Calculated properties

Pb3SnS4 (space group C2/m); DFT (r2SCAN); mean interatomic distance between sulfur and its 6 nearest neighbouring atoms 2.968 Å
hexagonal BN (0001) on top of rhombohedral RbLaO$_2$ (0001); r²SCAN+rVV10; interface separation energy 0.188 J m-2; minimum distance across the interface d$_{min}$ 3.35 Å; interfacial dipole -0.0246 eV
(20$\bar{1}$) Au$_{11}$Mn$_3$ surface (space group C2/m), terminated by half a plane of Au, with Au, Au, Au and Mn beneath; DFT (r2SCAN); outward shift δz of outer Au atoms with respect to mid-slab -0.17 Å
Fm-3m Co(110) on Fm-3m PbSe(110); r²SCAN+rVV10; minimum distance across the interface d$_{min}$ 2.42 Å
WCaBa$_2$N$_4$ (space group Fddd), at 300 kelvin; DFT (r2SCAN); intragranular κ$_{lat}$ along the a axis (grain size 100 nm) 0.87 W/(m K); lattice thermal conductivity κ$_L$ of an individual 100 nm crystallite along the b axis 0.76 W/(m K); phonon thermal conductivity in the c direction inside one 100 nm grain 0.69 W/(m K)
alpha-Sn$_3$Co; DFT (r2SCAN) (remark: has imaginary modes); wavenumber of the most imaginary phonon mode -13 1/cm; maximum phonon frequency 206 1/cm
amorphous O$_{0.6667}$Zr$_{0.1667}$Si$_{0.1667}$, Sb dopant on a Si site, site-averaged; hybrid DFT (HSE06) (remark: this method missed its lab check; a learned potential made the glass); vertical CTL (-1 → 0) vs. VBM 0.65 eV; vertical defect level below E$_c$, charge state -1 to 0 4.91 eV
AlMgLiNaBTe$_5$ (space group C222$_1$); HSE06, on the structure from B3LYP, of the electrons alone, at long wavelengths; index of refraction calculated with HSE06 2.375; birefringence at the HSE06 level 0.088
cubic SrF$_2$ (110) on top of orthorhombic SrZrO$_3$ (001); r²SCAN+rVV10; interface separation energy 0.956 J m-2; minimum distance across the interface d$_{min}$ 2.19 Å; interfacial dipole -1.76 eV
IrAsS (space group Pca2$_1$), p-type carriers; HSE06+SOC; Seebeck coefficient (1e+18 cm⁻³ doping, 300 K) 636 uV/K; Seebeck coefficient (1e+19 cm⁻³ doping, 300 K) 438 uV/K; Seebeck coefficient (1e+20 cm⁻³ doping, 300 K) 247 uV/K; Seebeck coefficient (1e+21 cm⁻³ doping, 300 K) 91 uV/K
BiRb$_4$Cs$_2$Sb (space group P$\bar{6}$m2); r²SCAN+rVV10; nearest-neighbour spacing d(Rb–Rb) 3.66 Å; distance between the nearest rubidium and antimony atoms 3.67 Å; distance between the nearest rubidium and bismuth atoms 3.72 Å; distance between the nearest cesium and bismuth atoms 3.79 Å; distance between the nearest cesium and antimony atoms 3.79 Å
monoclinic Ag1 Br3 Mn1 (space group C2/m); r²SCAN+U+rVV10; effective mass of electrons 0.35 m_e
SiSe$_2$O$_6$ (space group P2$_1$/c), at 300 kelvin; DFT (r2SCAN); lattice contribution to the thermal conductivity 13 W/(m K); isotopically pure lattice thermal conductivity 13 W/(m K); κ$_{lat}$ (grain size 100 nm) 7.7 W/(m K); lattice thermal diffusivity 6.1 mm²/s; heat capacity at constant volume (C$_v$) 2.14 MJ/(m³ K); heat-capacity-weighted relative anharmonic linewidth (% of phonon frequency) 1.1
PuInNa$_2$Br$_6$ (space group R3); r²SCAN+rVV10; Pu spin moment magnitude (with SOC) 4.64 μ_B; spin contribution to the total magnetic moment with SOC 4.86 μB per formula unit
Mg4Mn5Te3O18 (space group C2/c); r²SCAN+U; electron density-of-states effective mass 0.39 m_e; conduction band effective density of states N$_c$ at room temperature 6.2e+18 per cm³; energy difference from the first conduction band to the next with the same spin 1.18 eV; hole mass 40 m_e; hole density-of-states effective mass 18 m_e; VB effective density of states at room temperature 1.9e+21 per cm³
Pt$_3$Y$_2$Si$_5$ (space group Ibam); DFT (r2SCAN); average volume per atom 17.0 Å³/atom
rhombohedral Bi (01$\bar{1}$2) on an orthorhombic As$_2$O$_5$ (110) substrate; r²SCAN+rVV10 with HSE06 band edges (remark: this method failed a lab check: a barrier's change between two metals on one substrate); n-type barrier height 0.172 eV; p-type barrier height 3.62 eV
FrHBrCl (space group Pm); r²SCAN+rVV10; magnitude of e²qQ/h at the Cl site 38.1 MHz; highest Cl NQR frequency 19.1 MHz
amorphous Si50Al21La17Sr12 oxide; r²SCAN+rVV10 (remark: a learned potential made the glass); density (d) 3.625 g/cc; tensile modulus 79.1 GPa; cation coordination number (mean) 4.94; avg. bond length 2.042 Å; energy of formation ΔE$_f$ -3.24 eV/atom
SnCuNi$_2$ (space group P6$_3$/mmc); hybrid DFT (HSE06); minimum optical phonon frequency ω$_{min}$ at the Γ point (imaginary modes negative) 48.75 1/cm
PtAc$_2$CsO$_5$ (space group P4/mbm); DFT (r2SCAN); calculated bandgap energy 0.18 eV
Ir$_5$Rh$_7$ (space group Cmmm), 193Ir Mössbauer effect; DFT (r2SCAN); site-averaged isomer shift δ$_{IS}$ (rel. to Ir metal) 0.47 mm/s
Zn$_2$RhNb (space group F$\bar{4}$3m); DFT (r2SCAN); E$_f$ -0.33 eV/atom
Be$_2$(BO$_3$)(OH)·H$_2$O (space group P1); DFT (r2SCAN); E$_g$ (r2SCAN, no SOC) 6.22 eV